Simulation summary

Formula & Symmetry & Method & Result \\
\hline
InBPAs & Pm & DFT-PBEsol & unit cell volume (Z = 2) 150.1 Å³ \\
GaSiGe2C3N & Pm, monoclinic & DFT-HSE06 & unit cell volume 90.65 Å³; number of atoms in the cell 8 \\
SrPdMnGe2 & I-4m2, tetragonal & MACE-MPA-0 (machine-learned potential) & unit cell volume 201.0 Å³; number of formula units Z 2 \\
CdSn3S4 & P4/mmm, tetragonal & AM05 & unit cell volume 182.7 Å³; number of formula units Z 1 \\
GaAlO3 & R3c & PET-MAD-S 1.6 (machine-learned potential) & unit cell volume (hexagonal axes) 271.7 Å³; number of formula units Z 6 \\
CsIF2 & R-3m & DFT-PBEsol & unit cell volume (hexagonal axes, 12 atoms) 387.1 Å³ \\
C2H2Cl4 & P2_1/c, monoclinic & r2SCAN+D3(BJ) & unit cell volume (Z = 2) 277.4 Å³; volume per atom 17.33 Å³ \\
body-centered cubic Li & - & DFT-r2SCAN & unit cell volume 42.04 Å³; number of atoms in the cell 2 \\
Cs2Cu3AcF12 & R-3m, rhombohedral & DFT-r2SCAN & unit cell volume (hexagonal axes) 858.6 Å³; number of formula units Z 3 \\
In4Ga2PAs5 & C2, monoclinic & SevenNet-0 (machine-learned potential) & unit cell volume (24 atoms) 647.2 Å³; volume per atom 26.97 Å³ \\
matlockite-type CaHBr & - & r2SCAN+rVV10 & unit cell volume 115.8 Å³; number of atoms in the cell 6 \\
NaAgF2 & P6_3/mmc, hexagonal & DFT-r2SCAN & unit cell volume 105.6 Å³; number of atoms in the cell 8; volume per atom 13.20 Å³ \\
Lu2Zr2O7 & C2/m, monoclinic & DFT-PBEsol & unit cell volume 342.9 Å³; number of formula units Z 2 \\
hexagonal Ni2In & - & DFT-r2SCAN & unit cell volume (Z = 2) 81.60 Å³ \\
Cs2PbSn2Se4 & C2/m, monoclinic & r2SCAN+rVV10 & unit cell volume (18 atoms) 609.5 Å³; volume per atom 33.86 Å³ \\
Ta2Nb2WSi5 & R-3m, rhombohedral & PET-OMat-S (machine-learned potential) & unit cell volume (hexagonal axes) 507.8 Å³; number of atoms in the cell 30 \\
VTi3Si8 & Amm2, orthorhombic & PET-MAD-S 1.6 (machine-learned potential) & unit cell volume 329.6 Å³; number of formula units Z 2 \\
In8P7As & Fmm2, orthorhombic & MACE-MPA-0+D3(BJ) (machine-learned potential) & unit cell volume (64 atoms) 1680 Å³; volume per atom 26.25 Å³ \\
IrPb & Cmcm, orthorhombic & PET-OMAD-S (machine-learned potential) & unit cell volume (Z = 4) 166.1 Å³ \\
BaGdCl5 & C2/c, monoclinic & r2SCAN+rVV10 & unit cell volume 716.5 Å³; number of atoms in the cell 28 \\
Ga6Sb5Se6 & P2, monoclinic & r2SCAN+D4 & unit cell volume 2016 Å³; number of formula units Z 4 \\
Sr3BeN2O & P4/mmm, tetragonal & MACE-MPA-0 (machine-learned potential) & unit cell volume 121.2 Å³; number of atoms in the cell 7 \\
SrCl2 & Pnnm, orthorhombic & DFT-PBEsol & unit cell volume (6 atoms) 195.1 Å³; volume per atom 32.52 Å³ \\
CuAlTe2 & I-42d, tetragonal & DFT-HSE06 & unit cell volume 442.5 Å³; number of formula units Z 4; volume per atom 27.66 Å³ \\
B2Al4Sb5As & P3m1, trigonal & DFT-r2SCAN & unit cell volume 295.6 Å³; number of atoms in the cell 12 \\
Rb3Pd2F7 & I4/mmm, tetragonal & DFT-r2SCAN & unit cell volume 414.2 Å³; number of atoms in the cell 24 \\
Hg3ZnTe4 & Amm2 & DFT-PBEsol & unit cell volume (16 atoms) 524.7 Å³ \\
MgScPtAu & F-43m, cubic & PET-OMAD-S (machine-learned potential) & unit cell volume 274.0 Å³; number of atoms in the cell 16 \\
Ta2NbC3 & Cmcm, orthorhombic & PET-OMat-S (machine-learned potential) & unit cell volume 271.1 Å³; number of formula units Z 4; volume per atom 11.30 Å³ \\
Pt6AlGe & I-42m, tetragonal & DFT-r2SCAN & unit cell volume (16 atoms) 240.3 Å³ \\
Ba2TlTaO6 & Fm-3m, cubic & DFT-HSE06 & unit cell volume 594.3 Å³; number of formula units Z 4 \\
TiTa2Si6 & C222, orthorhombic & DFT (LDA) & unit cell volume (Z = 2) 249.5 Å³ \\